DFT results

Q: What does r2SCAN+rVV10 shifted to the HSE06 gap give for AgInMn2Te4 (space group I-42m)?
A: The ordinary-ray index of refraction at a wavelength of 589 nm is 3.30 and the refractive index nc at 589 nm is 3.32.

Q: What does r2SCAN give for LaMnSi (space group P4/nmm)?
A: The L* (CIELAB colour) is 75, the CIE a* is -1, the CIE 1976 b* coordinate is 2 and the CIELAB chroma is 2.

Task: estimate the r2SCAN result for interstitial He diffusion in cobalt disilicide (space group Fm-3m) (fluorite-type).
Answer: ΔEm for 3D migration 3.20 eV

Q: What does r2SCAN give for Co4Ge3As (space group Pmn21)?
A: The magnetization M is 0.0 μB/atom.

Q: What does r2SCAN give for Co9Hf2Sc (space group R-3m)?
A: The theoretical E_gap is 0.0 eV.

Task: estimate the the Bethe-Salpeter equation (on r2SCAN's bands) result for GeO6Se2 (space group P21/c).
Answer: Bethe-Salpeter binding energy Eb of the first singlet exciton 1.059 eV, singlet–triplet energy gap ΔEST 883.8 meV, oscillator strength f of the lowest-energy bright exciton, maximized over light polarization 6.5 per nm³, total oscillator strength of the lowest bright exciton 2.15 per nm³, offset above S1 of the lowest singlet exciton that is not optically dark 0.000 meV and splitting between the lowest singlet and the lowest bright exciton 0.000 meV

Q: What does OFR2 give for Ba4SbAs (space group P4/mmm)?
A: The ΔHf is -1.0 eV atom⁻¹.

Task: estimate the r2SCAN result for MgCu2Al (space group Fm-3m).
Answer: C_abs/V of a small sphere in water (400–700 nm) 8.1 μm²/μm³ and C_abs/V of a small sphere in water (700–1350 nm) 6.9 μm²/μm³

Q: What does SevenNet-l3i5 (machine-learned potential) give for CoNi5S8 (space group F-43m)?
A: The mean atomic volume is 15 Å³ per atom.

Q: What does r2SCAN give for GdPt5Sb (space group R-3)?
A: The mean atomic volume is 18 Å³ per atom.

Q: What does HSE06 give for CaPd2Zn2 (space group I4/mmm)?
A: The mean atomic volume is 19 Å³ per atom.

Q: What does r2SCAN with spin–orbit coupling give for p-type transport in antimony selenide (space group R-3c) (remark: The undoped crystal's own electrons and holes change the coefficient by 10 μV/K or more up to 10¹⁸ per cm³ at 300 K, up to 10¹⁹ at 600 K and up to 10²⁰ at 900 K, and the second set's often at heavier doping and lower temperature too. Those values, of which some even have their sign reversed, hang on the gap, and on giving electrons and holes the same relaxation time. r2SCAN usually makes a gap too narrow. HSE06 gives these bands a gap of 0.30 eV)?
A: The (S²σ/τ)_max at T = 600 K subject to abs(S) ≥ 100 μV/K is 7.4 ×10¹⁰ W/(m K² s).